DFT results

- CuZr$_{2}$ (space group C2/m): PET-OMAD-S (machine-learned potential) cell volume V (Z = 4) 225.0 Å³
- ZrMoN$_{2}$ (space group P$\bar{6}$m2): GGA-PBEsol cell volume V (Z = 1) 42.86 Å³
- BaMnO$_{2}$Cl (space group Cmcm): r²SCAN+U cell volume V (Z = 4) 413.8 Å³
- Pt2Cu (space group I4/mmm): r²SCAN cell volume V 84.35 Å³, number of atoms in the cell 6
- C5H11Cl2NO2PtS (space group P1): r²SCAN+rVV10 cell volume V (46 atoms) 491.3 Å³
- SbBr$_{4}$Cl (space group C2/m): r²SCAN+D4 cell volume V 890.4 Å³, number of atoms in the cell 24, volume per atom 37.10 Å³
- NbTi$_{2}$Mo$_{5}$ (space group I4/mmm): r²SCAN cell volume V (16 atoms) 253.7 Å³, volume per atom 15.85 Å³
- Sb$_{4}$CuNiC$_{2}$S$_{4}$ (space group Cm): GGA-PBEsol cell volume V 439.6 Å³, number of atoms in the cell 24
- InB$_{5}$As$_{6}$ (space group Cm): MACE-MPA-0 (machine-learned potential) cell volume V 378.6 Å³, number of atoms in the cell 24
- AgCu$_{2}$ (space group P$\bar{3}$m1): EAM (force field) cell volume V 41.49 Å³, number of formula units Z 1, volume per atom 13.83 Å³
- MgAgAlSe3 (space group Cm): mBEEF cell volume V 304.3 Å³, number of atoms in the cell 12, volume per atom 25.36 Å³
- ScPb$_{2}$TaO$_{6}$ (space group Amm2): r²SCAN cell volume V 276.4 Å³, number of atoms in the cell 20
- LiRu$_{7}$Rh$_{4}$ (space group P$\bar{6}$m2): r²SCAN cell volume V 163.0 Å³, number of formula units Z 1
- In$_{2}$Ga$_{3}$As$_{5}$ (space group R3m): PET-OMAD-S (machine-learned potential) cell volume V (hexagonal axes, 30 atoms) 748.3 Å³, volume per atom 24.94 Å³
- CaC2-type lutetium dicarbide: PBE0 cell volume V (6 atoms) 77.04 Å³
- Hf$_{3}$Ru$_{2}$NiGa$_{2}$Al (space group Amm2): GGA-PBEsol cell volume V (Z = 2) 287.4 Å³